Computed values

| Formula | Space group | Method | Result |
|---|---|---|---|
| Ru3LaSi2 | P6/mmm | PET-OMAD-S (machine-learned potential) | unit-cell volume 98.09 Å³; number of formula units Z 1; volume per atom 16.35 Å³ |
| Be2SbO3F | R3 | r2SCAN+rVV10 | unit-cell volume (hexagonal axes, Z = 3) 247.4 Å³ |
| Ga4Al2PBi4Sb | P1 | PET-OMat-S (machine-learned potential) | unit-cell volume (12 atoms) 367.5 Å³; volume per atom 30.62 Å³ |
| Zr4Ru | I4/m | PET-OMAD-S (machine-learned potential) | unit-cell volume (Z = 2) 199.5 Å³ |
| Sc3LaP4 | Pm-3m | GGA-PBEsol | unit-cell volume (8 atoms) 163.9 Å³; volume per atom 20.49 Å³ |
| Hf2CaBaO6 | Pmm2 | GGA-PBE | unit-cell volume 144.1 Å³; number of atoms in the cell 10 |
| stannic sulfide (SnS2) | Pa-3 | GGA-PBEsol | unit-cell volume 249.3 Å³; number of atoms in the cell 12 |
| HfLiScSe4 | Imma | r2SCAN meta-GGA | unit-cell volume (28 atoms) 677.3 Å³; volume per atom 24.19 Å³ |
| Sc4MgRh2 | R-3m | r2SCAN meta-GGA | unit-cell volume (hexagonal axes, Z = 3) 419.4 Å³ |
| Sr2BaS3 | P-3m1 | r2SCAN-L | unit-cell volume 173.9 Å³; number of formula units Z 1 |
| TaLiNa2O4 | Cm | BLYP | unit-cell volume 196.9 Å³; number of formula units Z 2; volume per atom 12.31 Å³ |
| Ni9FeTi2 | P4/mmm | GGA-PBEsol | unit-cell volume 132.7 Å³; number of formula units Z 1 |